DFT results

| formula | space group | functional | result |
|---|---|---|---|
| CrB-type YGe | - | r²SCAN | rms Fermi velocity 5.50 10⁵ m/s; maximum-to-minimum plasma frequency ratio 2.83 |
| delta-Ni3Sb | - | r²SCAN | rms Fermi velocity 4.12 10⁵ m/s; maximum-to-minimum plasma frequency ratio 1.39 |
| TiMo2 | P-3m1 | r²SCAN | rms Fermi velocity 4.45 10⁵ m/s |
| LiAg2Ga | Fm-3m | r²SCAN | rms Fermi velocity 12.92 10⁵ m/s |
| TaTe4 | P4/mcc | r²SCAN | rms Fermi velocity 4.58 10⁵ m/s; r2SCAN plasma frequency anisotropy ωp,max − ωp,min 1.01 eV |
| La3NiN | Pnma | r²SCAN | rms Fermi velocity 2.37 10⁵ m/s |
| BaIrB | Cmce | r²SCAN | rms Fermi velocity 2.86 10⁵ m/s |
| CuAl8 | I4/mmm | r²SCAN | rms Fermi velocity 12.55 10⁵ m/s; maximum-to-minimum plasma frequency ratio 1.15 |
| Mn3GaC | Pm-3m | r²SCAN | rms Fermi velocity 2.39 10⁵ m/s; ω_p²(majority spin) − ω_p²(minority spin) 0.0 eV² |
| BaTi3Bi4 | Fmmm | r²SCAN | rms Fermi velocity 3.94 10⁵ m/s; intermediate plasma frequency ωp normalized to the smallest ωp 5.8 |